Simulation summary

Q: What does HSE06 give for Ga2SiGeO6 [P31m, trigonal] (at 3 GPa)?
A: The theoretical band gap is 4.87 eV.

Task: estimate the r2SCAN+rVV10 shifted to the HSE06 gap result for Sr5GeBi2 [Pnma, orthorhombic].
Answer: refractive index at 589 nm (along a) 3.84, refractive index at 589 nm (along b) 3.96 and refractive index at 589 nm (along c) 3.79

Task: estimate the r²SCAN result for PbLa3O6 [R-3].
Answer: mean electron mass 1.80 m_e

Q: What does r²SCAN give for MnPd8Ga2 [C2/m, monoclinic]?
A: The field gradient Vzz (Mn) is -1.73 ×10²¹ V/m², the field gradient's asymmetry (Mn) is 0.35, the quadrupole coupling size (Mn) is 13.8 MHz, the highest NQR line (Mn) is 4.04 MHz, the field gradient Vzz (Ga) is -3.50 ×10²¹ V/m² and the field gradient's asymmetry (Ga) is 0.76.